DFT results

Crystal	Symmetry	Case	Theory	Remark	Result
tetragonal FeLaSi	P4/nmm	biaxial ε_∥ = -3%, (100) plane	HSE06	-	volume 19.5 Å³/atom
YAgGa2Al2	P-3m1	-	r2SCAN	-	colour CIELAB (L*) 82; colour CIELAB (a*) -1; colour CIELAB (b*) 2; colour CIELAB (C*) 2
monoclinic Cd2Cu2Ba2Te5	C2/m	-	PBEsol	-	hole mass (harmonic mean over directions) 0.240 m_e; shear modulus (Hill average) 16.43 GPa; Young's modulus (Hill average) 42.18 GPa; Poisson's ratio (Hill average) 0.284; longitudinal speed of sound in a polycrystal 2.935 km/s
monoclinic InNaRb2I4	P2/m	-	r2SCAN	without LO-TO splitting	top optical phonon 112 cm-1